DFT results

| formula | space group | method | result |
|---|---|---|---|
| SrCu2GeSi | I4mm, #107 | r²SCAN | volume of the conventional unit cell 178.1 Å³; number of atoms in the cell 10 |
| TiSiC2 | P3m1, #156 | SevenNet-0 (machine-learned potential) | volume of the conventional unit cell (Z = 1) 46.69 Å³ |
| vanadyl phosphate | P4/nmm, #129 | r2SCAN+rVV10 | volume of the conventional unit cell 159.0 Å³; number of atoms in the cell 14 |
| LuMnC2 | Pnma, #62 | GGA-PBE | volume of the conventional unit cell 165.4 Å³; number of atoms in the cell 16 |